TiRhCoZn in F-43m, No. 216 by DFT (PBEsol) → cell volume (16 atoms) 203.7 Å³, volume per atom 12.73 Å³
TaNb3Ru2Si4 in Cm by PET-OMat-S (machine-learned potential) → volume of the conventional unit cell 306.2 Å³, number of atoms in the cell 20, volume per atom 15.31 Å³
indium(II) telluride in I4/mmm, No. 139 by r2SCAN+rVV10 → volume of the unit cell 236.4 Å³, number of atoms in the cell 8
Nb6NiRh in Pm-3, No. 200 by r2SCAN meta-GGA → cell volume 133.4 Å³, number of atoms in the cell 8
VCu3 in P63/mmc by HISS (remark: not the ground state) → volume of the unit cell (8 atoms) 106.9 Å³
CaV2In4 in I4/mmm by r2SCAN meta-GGA (remark: not the ground state) → conventional cell volume 303.3 Å³, number of atoms in the cell 14
Tl2Hg3Se4 in C2/c by r2SCAN+rVV10 → volume of the conventional unit cell (36 atoms) 997.9 Å³
rutile tungsten(IV) oxide in P4_2/mnm, No. 136 by vdW-DF-cx → unit cell volume (Z = 2) 66.45 Å³
2H-tungsten(IV) telluride by r2SCAN+rVV10 → unit-cell volume (6 atoms) 155.0 Å³
Ru3Ni in P-6m2 by DFT (PBE) → volume of the conventional unit cell (4 atoms) 52.79 Å³, volume per atom 13.20 Å³
GaAl4As4Sb in I-4m2, No. 119 by r2SCAN meta-GGA → unit-cell volume 481.9 Å³, number of atoms in the cell 20, volume per atom 24.10 Å³
Co2PtPd in P4/mmm, No. 123 by SevenNet-l3i5 (machine-learned potential) → conventional cell volume 108.2 Å³, number of formula units Z 2, volume per atom 13.52 Å³